DFT results

crystal, symmetry, theory, result
Bi2STe2, Cm, r²SCAN+D3(BJ), volume of the unit cell (Z = 4) 632.1 Å³; volume per atom 31.60 Å³
LaSb2O4Cl, P4/mmm, r2SCAN, volume of the unit cell 133.2 Å³; number of atoms in the cell 8
Cu4MnHgGe2Te8, Amm2, PBEsol, volume of the unit cell (Z = 2) 877.8 Å³
Cd7Se6Br2, P-4m2, r²SCAN+D4, volume of the unit cell (Z = 1) 443.1 Å³